Calculated properties

r2SCAN predicts that tetragonal IrCu8 (space group I4/mmm) has a product of resistivity and electron mean free path along the least favourable axis of 9.99 ×10⁻¹⁶ Ω m².

r2SCAN predicts that orthorhombic CaLa3Sn2 (space group Ibam) has a product of resistivity and electron mean free path along the least favourable axis of 120 ×10⁻¹⁶ Ω m² and a spin polarization P of the electric current of 84 %.

r²SCAN+rVV10 gives monoclinic Ni3CoTe8 (space group C2/m) a product of resistivity and electron mean free path along the least favourable axis of 25.3 ×10⁻¹⁶ Ω m².

r2SCAN predicts that tetragonal Hf4RhIr3 (space group I4/mmm) has a product of resistivity and electron mean free path along the least favourable axis of 15.1 ×10⁻¹⁶ Ω m².

r2SCAN predicts that hexagonal YNi3Ga2 (space group P6/mmm) has a product of resistivity and electron mean free path along the least favourable axis of 17.9 ×10⁻¹⁶ Ω m².

r2SCAN predicts that CaLaAu2 (space group P21/m) has a product of resistivity and electron mean free path along the least favourable axis of 23.5 ×10⁻¹⁶ Ω m².

r2SCAN gives hexagonal Y3PtGa3Ge2 (space group P-62m) a product of resistivity and electron mean free path along the least favourable axis of 23.2 ×10⁻¹⁶ Ω m².

r2SCAN predicts that hexagonal AgAuZn (space group P-6m2) has a product of resistivity and electron mean free path along the least favourable axis of 9.60 ×10⁻¹⁶ Ω m².

r2SCAN predicts that orthorhombic ScPd6In5 (space group Cmmm) has a product of resistivity and electron mean free path along the least favourable axis of 15.6 ×10⁻¹⁶ Ω m².

r2SCAN predicts that monoclinic Zr3Ag2In4 (space group C2/m) has a product of resistivity and electron mean free path along the least favourable axis of 41.4 ×10⁻¹⁶ Ω m².

r2SCAN gives tetragonal CrNi14Si (space group P4/mmm) a product of resistivity and electron mean free path along the least favourable axis of 14.3 ×10⁻¹⁶ Ω m² and a spin polarization P of the electric current of 19 %.

r2SCAN gives rhombohedral MgAu2Zn4 (space group R-3m) a product of resistivity and electron mean free path along the least favourable axis of 15.8 ×10⁻¹⁶ Ω m².

r2SCAN gives tetragonal VNi2Ru (space group P4/mmm) a product of resistivity and electron mean free path along the least favourable axis of 18.6 ×10⁻¹⁶ Ω m² and a spin polarization P of the electric current of -24 %.

r2SCAN gives orthorhombic Ta5Cu (space group Cmmm) a product of resistivity and electron mean free path along the least favourable axis of 10.5 ×10⁻¹⁶ Ω m².

r2SCAN gives hexagonal YPtSn (space group P-62m) a product of resistivity and electron mean free path along the least favourable axis of 50.3 ×10⁻¹⁶ Ω m².

r2SCAN predicts that orthorhombic PtCu2Al6 (space group Immm) has a product of resistivity and electron mean free path along the least favourable axis of 10.6 ×10⁻¹⁶ Ω m².